Within r2SCAN+rVV10, against HSE06's band edges, a germanium substitutional on bismuth (Ge_Bi) in tetragonal Bi2OSr4 (space group I4mm) is found to have an acceptor level above the VBM of 0.43 eV, a depth ΔE of the deepest defect level from the closer of E_c and E_v of 0.43 eV, a defect-related photoluminescence (PL) peak energy of 0.77 eV and a classical carrier capture barrier ΔE_b of 0.63 eV.
Within r2SCAN, against HSE06's band edges, an iron substitutional on silicon (Fe_Si) in zinc-blende Ge0.5Si0.5 is found to have an acceptor level above the VBM of 0.68 eV and a depth ΔE of the deepest defect level from the closer of E_c and E_v of 0.42 eV.
Within a hydrogen-like model (on r2SCAN+rVV10's band mass), antisite cadmium on the indium sublattice (Cd_In) in rhombohedral CdInPS (space group R3m) (remark: a hydrogen-like estimate) is found to have an acceptor level above the VBM of 0.06 eV and a depth ΔE of the deepest defect level from the closer of E_c and E_v of 0.06 eV.
Rb on Sr's site in Sr2HfO4 (space group P42/ncm) was studied in r2SCAN, against HSE06's band edges, where its acceptor level above the VBM equals 1.22 eV, its depth ΔE of the deepest defect level from the closer of E_c and E_v equals 1.22 eV, its defect-related photoluminescence (PL) peak energy equals 2.78 eV and its classical carrier capture barrier ΔE_b equals 1.36 eV.
A lithium substitutional on zinc (Li_Zn) in orthorhombic CdMg2O16Te2Zn7 (space group C222_1) was studied in r2SCAN, against HSE06's band edges, where its acceptor level above the VBM equals 1.06 eV and its depth ΔE of the deepest defect level from the closer of E_c and E_v equals 1.06 eV.
A sodium substitutional on zinc (Na_Zn) in trigonal ordered ZnTe0.8Se0.2 (space group P3m1) was studied in a hydrogen-like model (on r2SCAN+rVV10's band mass) (remark: a hydrogen-like estimate), where its acceptor level above the VBM equals 0.10 eV and its depth ΔE of the deepest defect level from the closer of E_c and E_v equals 0.10 eV.
Ag on Mg's site in Mg2PN3 (space group Cmc21) was studied in r2SCAN, against HSE06's band edges, where its acceptor level above the VBM equals 1.52 eV and its depth ΔE of the deepest defect level from the closer of E_c and E_v equals 1.52 eV.